Calculated properties

formula & symmetry & system & functional & result \\
\hline
Sc3HfRh4 & R-3m & - & r2SCAN meta-GGA & Sc-3d N(E$_F$) per eV per Sc atom 0.40; Hf-5d N(E$_F$) per eV per Hf atom 0.52; Rh-4d N(E$_F$) per eV per Rh atom 0.54 \\
VPd2Pt & P21/m & - & r2SCAN meta-GGA & DOS(E$_F$) 0.70 per eV per atom \\
SrCr$_2$O$_4$ & Pmmn & at 300 K & r²SCAN+U & median speed of the phonons responsible for heat conduction along the easiest heat-flow direction 3.1 km/s; κ-weighted median phonon lifetime for transport along the most conductive direction 7.6 ps \\
C$_{24}$H$_{20}$N$_2$O$_{10}$Pb$_2$ & P-1 & - & r²SCAN+rVV10 & computed bandgap 3.70 eV \\